crystal, space group, case, method, remark, result
tetragonal Fe₂WNb₃, "P4/mmm, No. 123", ferromagnetic order, SCAN, -, total magnetic moment per atom 0.38 Bohr magnetons per atom
orthorhombic Zn₂CuMg₂, "Pmmn, No. 59", -, r2SCAN, -, unscreened free-carrier plasma energy ħω_p 6.81 eV; smallest principal Drude plasma energy ħω_p 5.94 eV; first (lowest) plasmon energy 12.12 eV; plasmonic FOM (−Re ε/Im ε) at 633 nm 0.59; solar energy absorption of an opaque layer 23 %; visible light transmission (VLT) through a 10 nm film 14 %
orthorhombic Cu₂Ti, "Cmcm, No. 63", -, r2SCAN, -, density ρ 7.38 g/cm³; energy relative to the most stable decomposition products -9 meV per atom; cohesive energy per atom 4.29 eV atom⁻¹; density of states at the Fermi energy 0.30 per eV per atom
ScZr2, R-3m, spin-orbit: if heavy, r2SCAN with the coupling to phonons, -, "Sommerfeld coefficient γ (r2SCAN, SOC-corrected where applicable) 16.38 mJ/(mol K²)"
rhombohedral NpY₃Tl₄Se₈, "R3̄m, No. 166", -, r2SCAN+rVV10, -, mean Tl Bader volume 30.7 Å3; mean Y Bader volume 15.4 Å3; mean Np Bader volume 21.9 Å3; mean Se Bader volume 34.0 Å3
NaNbO2, P63/mmc, -, r2SCAN + SOC, -, Seebeck coefficient along a at zero doping and T = 900 K 452 μV/K
ScMg2Ir, Cmcm, -, r2SCAN, -, scandium electric field gradient (Vzz) 5.92 ×10²¹ V/m²; quadrupole asymmetry parameter for scandium 0.67; absolute value of eQV_zz/h at the scandium nucleus 31.5 MHz; highest NQR transition frequency for Sc 6.44 MHz; magnesium electric field gradient (Vzz) -1.79 ×10²¹ V/m²; quadrupole asymmetry parameter for magnesium 0.91
tetragonal MoFr₂OI₅, "I4mm, No. 107", "-4.5% strain along [110], no Poisson relaxation", PBEsol, not the ground state, total magnetic moment per atom 0.11 Bohr magnetons per atom
Mg3Zn3S5Se, P3m1, -, r2SCAN, -, harmonic mean of the directional hole effective masses 0.470 m0
Zr9Mo4Ni, P63/mmc, -, r2SCAN, -, calculated band gap 0.00 eV
monoclinic titanium trisulfide, "P2₁/m, No. 11", +5.4% [100]/[010] shear strain, PBEsol+DMFT, -, max. long-lived d moment (PM state) 0.045 μ_B; highest instantaneous on-site magnetic moment of the d electrons 1.486 μ_B
Mg8CuIn2, Immm, -, r2SCAN, -, ⟨q_Bader⟩(Mg) 1.34 e; ⟨q_Bader⟩(Cu) -4.17 e; ⟨q_Bader⟩(In) -3.27 e